Calculated properties

## PtZr2Ge2 in C2/m
r²SCAN results
C11: 272 GPa
C12: 132 GPa
C13: 90.0 GPa
C22: 225 GPa
C23: 124 GPa
C33: 225 GPa

## PdFeY2C in P4/mmm
r²SCAN results
average volume of yttrium atoms by Bader partitioning: 15.2 Å^3
average volume of iron atoms by Bader partitioning: 16.6 Å^3
average volume of palladium atoms by Bader partitioning: 29.6 Å^3
average volume of carbon atoms by Bader partitioning: 14.2 Å^3

## Zn3AuLa3 in Imm2
r²SCAN results
number of electrons in occupied 5d states per La atom: 2.6
centroid of the occupied La 5d PDOS (E_F = 0): -1.66 eV
number of electrons in occupied 4f states per La atom: 0.2
centroid of the occupied La 4f PDOS (E_F = 0): -1.28 eV
number of electrons in occupied 5d states per Au atom: 9.6
centroid of the occupied Au 5d PDOS (E_F = 0): -5.05 eV

## ZrSe2 in R-3m, holes
r2SCAN+SOC results
remark: The undoped crystal's own electrons and holes change the coefficient by 10 μV/K or more up to 10¹⁹ per cm³ at 600 K and up to 10¹⁹ at 900 K, and the second set's often at heavier doping and lower temperature too. Those values, of which some even have their sign reversed, hang on the gap, and on giving electrons and holes the same relaxation time. r2SCAN usually makes a gap too narrow. HSE06 gives these bands a gap of 0.71 eV
thermopower S with 1e+18 carriers/cm³ at 900 K: -22 μV/K
thermopower S with 1e+19 carriers/cm³ at 900 K: 124 μV/K
thermopower S with 1e+20 carriers/cm³ at 900 K: 237 μV/K
thermopower S with 1e+21 carriers/cm³ at 900 K: 97 μV/K

## NbS2Cl2 in C2/m, (001) surface
r2SCAN+D4 results
specific surface energy: 0.10 J m⁻²

## glassy SiNH (atomic ratio Si:N:H = 31:43:26, 2.112 g/cm3)
r2SCAN+rVV10 results
remark: a learned potential made the glass
specific heat capacity in the harmonic approximation at 100 K: 0.220 kJ/(kg K)
specific heat capacity in the harmonic approximation at 150 K: 0.393 kJ/(kg K)
specific heat capacity in the harmonic approximation at 200 K: 0.556 kJ/(kg K)
specific heat capacity in the harmonic approximation at 250 K: 0.703 kJ/(kg K)
specific heat capacity in the harmonic approximation at 300 K: 0.830 kJ/(kg K)
specific heat capacity in the harmonic approximation at 400 K: 1.03 kJ/(kg K)

## glassy Zn0.55Sn0.27In0.12Ga0.06Ox
r2SCAN with HSE06's shift results
remark: a learned potential made the glass
refractive index at 633 nm: 2.082

## GaGeTe on SnS
r2SCAN+rVV10 with HSE06 band edges results
conduction band step from SnS to GaGeTe: -0.824 eV

## glassy ZrAlOx (Zr:Al = 77:23)
r2SCAN with HSE06's shift results
remark: a learned potential made the glass
theoretical Tauc bandgap E_g: 5.222 eV
refractive index at 633 nm: 2.106

## YMnCoGe2 in I-4m2
r²SCAN results
shear modulus μ: 70.6 GPa
Young's modulus of elasticity: 172 GPa
Poisson's ratio (μ): 0.22
density: 6.89 g/cm³
bulk modulus: 100 GPa
universal elastic anisotropy index: 0.08

## (110)-oriented PrSiP3 surface in Pna21, Pr-terminated, with P, Pr, SiP, SiP2, P, Si, 4 P, P and PrP2 beneath
r²SCAN results
remark: 4f levels left out
average surface stress (f_xx + f_yy)/2 (positive in tension): 0.9 N/m

## Rh(001) on TiAl-ended Ti3AlC(111) (antiperovskite structure)
r2SCAN+rVV10 results
vertical distance across the interface: 1.84 angstrom

## URb2O2Cl4 in C2/m
r2SCAN+rVV10 results
E_hull: 0.0 meV per atom
crystal binding energy relative to isolated atoms: 4.62 eV atom⁻¹
density: 4.18 g/cm³
DFT+SOC formation energy: -2.566 eV atom⁻¹

## glassy Al0.4Zn0.34In0.26Ox
r2SCAN+rVV10 results
remark: a learned potential made the glass
density: 5.01 g/cm³

## ordered Cd0.5Zn0.5S in Pna21, antisite sulfur on the cadmium sublattice
r2SCAN with HSE06 band edges results
E_ZPL (hole capture, initial charge -1): 1.74 eV
d_FC (hole capture, initial charge state -1): 0.69 eV
average phonon energy for hole capture in charge state -1: 20 meV
lower-bound Huang-Rhys factor for capture of a hole by the defect with charge -1: 35.2
classical barrier ΔE_b for non-radiative hole capture in the -1 charge state: 0.40 eV
E_em (radiative h⁺ capture, initial charge -1): 1.05 eV

## Be2CsPH2 in Cmcm
HSE results
theoretical smallest valence-to-conduction band separation at the same k-point: 3.28 eV
theoretical band gap with SOC: 3.25 eV

## (010)-oriented MgTeO4 surface in P2/c, terminated by 2 O, with Mg beneath, from the bulk band edges
r²SCAN results
valence band maximum below the vacuum level: 7.63 eV

## SnCdSbP in Cc
r2SCAN+rVV10 results
C44: 34.7 GPa
C55: 34.4 GPa
C66: 16.9 GPa
C15: -0.6 GPa
C25: 1.8 GPa
C35: -0.8 GPa

## rhombohedral K2Sn2O3 in R-3m
r²SCAN results
electric field gradient (EFG) V_zz at tin nuclei: -22.4 ×10²¹ V/m²
(V_xx − V_yy)/V_zz at the Sn site: 0.00
electric field gradient (EFG) V_zz at oxygen nuclei: 9.22 ×10²¹ V/m²
(V_xx − V_yy)/V_zz at the O site: 0.13
unsigned quadrupole coupling constant (QCC) of O: 5.71 MHz
highest pure quadrupole resonance frequency of oxygen: 1.71 MHz

## (10-10)-oriented Sn6Mn6Zr surface in P6/mmm, terminated by a half-occupied layer of Sn, with 4 Mn beneath
r²SCAN results
workfunction: 4.15 eV

## Zr6ON in R-3
r²SCAN results
transition temperature T_c calculated with μ* set to 0.10: 0.36 K
transition temperature T_c calculated with μ* set to 0.16: 0.00 K

## WMo3 in Cmmm
r²SCAN results
unscreened plasma energy of the conduction electrons: 8.15 eV
minimum unscreened ħω_p over polarizations: 8.05 eV
energy of the lowest plasmon mode: 11.03 eV
solar absorptance at zero transmittance: 35 %
fraction of daylight transmitted by a 10-nm-thick film: 14 %
hyperbolic bandwidth: 0.00 eV

## GaCdSbSe in R3m
r2SCAN+SOC results
remark: The undoped crystal's own electrons and holes change the coefficient by 10 μV/K or more up to 10¹⁸ per cm³ at 600 K and up to 10¹⁸ at 900 K, and the second set's often at heavier doping and lower temperature too. Those values hang on the gap, and on giving electrons and holes the same relaxation time. r2SCAN usually makes a gap too narrow. HSE06 gives these bands a gap of 0.74 eV
ratio of electrical conductivity to relaxation time at 300 K without doping: 0.00013 ×10¹⁸ per Ω m s
ratio of electrical conductivity to relaxation time at 600 K without doping: 0.025 ×10¹⁸ per Ω m s
ratio of electrical conductivity to relaxation time at 900 K without doping: 0.19 ×10¹⁸ per Ω m s

## F-43m TbNiSb(110) grown on F-43m GaSb(110)
r2SCAN+rVV10 with HSE06 band edges results
remark: 4f levels left out
valence band step from GaSb to TbNiSb: 0.28 eV
conduction band step from GaSb to TbNiSb: 0.11 eV